* AgHg2BS4 [Pmn21], electrons: r2SCAN+SOC Seebeck coefficient (1e+18 cm⁻³ doping, 600 K) -344 uV/K, Seebeck coefficient (1e+19 cm⁻³ doping, 600 K) -164 uV/K, Seebeck coefficient (1e+20 cm⁻³ doping, 600 K) -54 uV/K
* Cs2Zn(N3)4 [No. 29], (100) slab, outermost layer Cs, subsurface 3 N, from the bulk band edges: HSE06 surface electron affinity (EA) -0.1 eV
* ZnPdF6 [R-3], Tb on Pd's site: r2SCAN with HSE06 band edges (remark: further charges may be stable) photoluminescence linewidth at room temperature for recombination of a conduction-band electron with the defect in charge state 0 0.62 eV
* Pt2SeS [P-4m2], at 600 K: r²SCAN 50% thermal conductivity accumulation frequency 49 cm^-1, 90% thermal conductivity accumulation frequency 101 cm^-1
* La5NiPb3 [P63/mcm]: r²SCAN Δa/a_0 in percent at a ΔV/V_0 of 1% 0.21, percent c-axis strain at 1% volumetric strain 0.57
* Tutton salt Tl2Zn(SO4)2·6H2O: r²SCAN average partial charge on thallium by Bader partitioning 0.86 e, average partial charge on zinc by Bader partitioning 1.45 e, average partial charge on hydrogen by Bader partitioning 0.64 e, average partial charge on sulfur by Bader partitioning 4.06 e, average partial charge on oxygen by Bader partitioning -1.36 e
* Sc2PdSi3 [No. 59]: r²SCAN computed VBM–CBM gap 0.0 eV
* NbWMo [P3m1]: r²SCAN σ_abs/V for a small spherical nanoparticle in water at λ = 400–700 nm 10 μm²/μm³, σ_abs/V for a small spherical nanoparticle in water at λ = 700–1350 nm 3.9 μm²/μm³